Zn3Ga2Cr12Se24 (I-4m2, no. 119) was studied in r2SCAN, where its mean atoms-in-molecules (AIM) basin volume for Zn equals 15.0 Å3, its mean atoms-in-molecules (AIM) basin volume for Ga equals 15.3 Å3, its mean atoms-in-molecules (AIM) basin volume for Cr equals 10.7 Å3 and its mean atoms-in-molecules (AIM) basin volume for Se equals 28.0 Å3. Within r2SCAN, primitive tetragonal YRh4B4 is found to have a mean atoms-in-molecules (AIM) basin volume for Y of 13.3 Å3, a mean atoms-in-molecules (AIM) basin volume for Rh of 14.9 Å3 and a mean atoms-in-molecules (AIM) basin volume for B of 7.9 Å3. K3MnCr2Se6 (C2/m, no. 12) was studied in r2SCAN, where its mean atoms-in-molecules (AIM) basin volume for K equals 20.9 Å3, its mean atoms-in-molecules (AIM) basin volume for Mn equals 11.8 Å3, its mean atoms-in-molecules (AIM) basin volume for Cr equals 11.2 Å3 and its mean atoms-in-molecules (AIM) basin volume for Se equals 31.6 Å3. BaMoF5 (P212121) was studied in r2SCAN+U, where its mean atoms-in-molecules (AIM) basin volume for Ba equals 23.4 Å3, its mean atoms-in-molecules (AIM) basin volume for Mo equals 12.4 Å3 and its mean atoms-in-molecules (AIM) basin volume for F equals 13.6 Å3. Within r2SCAN+rVV10, FrPH (P1) is found to have a mean atoms-in-molecules (AIM) basin volume for Fr of 45.4 Å3, a mean atoms-in-molecules (AIM) basin volume for P of 33.4 Å3 and a mean atoms-in-molecules (AIM) basin volume for H of 11.2 Å3. TaNb2Mo (I4/mmm, no. 139) was studied in r2SCAN, where its mean atoms-in-molecules (AIM) basin volume for Ta equals 17.5 Å3, its mean atoms-in-molecules (AIM) basin volume for Nb equals 16.8 Å3 and its mean atoms-in-molecules (AIM) basin volume for Mo equals 18.3 Å3. Within r2SCAN, BaScMgSn2 (I-4m2, no. 119) is found to have a mean atoms-in-molecules (AIM) basin volume for Ba of 30.1 Å3, a mean atoms-in-molecules (AIM) basin volume for Sc of 14.9 Å3, a mean atoms-in-molecules (AIM) basin volume for Mg of 8.7 Å3 and a mean atoms-in-molecules (AIM) basin volume for Sn of 48.5 Å3. Within r2SCAN, Ba3Zn4In2 (C2/m) is found to have a mean atoms-in-molecules (AIM) basin volume for Ba of 30.2 Å3, a mean atoms-in-molecules (AIM) basin volume for Zn of 27.8 Å3 and a mean atoms-in-molecules (AIM) basin volume for In of 33.3 Å3.